{"compound": "27H-silicon carbide", "method": "hybrid DFT (HSE06)", "cell volume [Å³]": 555.1, "number of atoms in the cell": 54}
{"compound": "Bi1 O6 Sr2 Ta1", "space_group": "Pmm2, no. 25", "method": "DFT (r2SCAN)", "cell volume (10 atoms) [Å³]": 168.3}
{"compound": "Fe1 O4 Ti2", "space_group": "Fd-3m, no. 227", "method": "MACE-MPA-0 (machine-learned potential)", "cell volume (Z = 8) [Å³]": 644.7, "volume per atom [Å³]": 11.51}
{"compound": "P2 Sr1 Zn2", "space_group": "P-3m1, no. 164", "method": "HSEsol", "cell volume (5 atoms) [Å³]": 100.3}
{"compound": "Al6 Co1 Eu1 La1", "space_group": "F-43m, no. 216", "method": "DFT-PBE", "cell volume [Å³]": 702.4, "number of atoms in the cell": 36}
{"compound": "Mn4 Sc4 Si7", "space_group": "Fmmm, no. 69", "method": "DFT-PBE", "cell volume (Z = 8) [Å³]": 1760}
{"compound": "C1 Hg4 I4", "space_group": "I4/mmm, no. 139", "method": "DFT-PBEsol", "cell volume [Å³]": 459.2, "number of formula units Z": 2}
{"compound": "LaPtAgPbSn", "space_group": "P4/nmm", "method": "DFT-PBEsol", "cell volume [Å³]": 237.2, "number of atoms in the cell": 10}
{"compound": "Mo1 Ti7", "space_group": "P4/mmm, no. 123", "method": "MS0", "cell volume (8 atoms) [Å³]": 137.1}
{"compound": "Cl1 N2 Sr2", "space_group": "C2/c, no. 15", "method": "MACE-MPA-0 (machine-learned potential)", "cell volume [Å³]": 415.2, "number of formula units Z": 4}
{"compound": "wurtzite magnesium telluride", "space_group": "P6_3mc, no. 186", "method": "DFT-PBEsol", "cell volume [Å³]": 133.5, "number of atoms in the cell": 4}
{"compound": "Ca1 Ni1 Sn1", "space_group": "P4/nmm, no. 129", "method": "DFT-PBEsol", "cell volume (Z = 2) [Å³]": 131.0}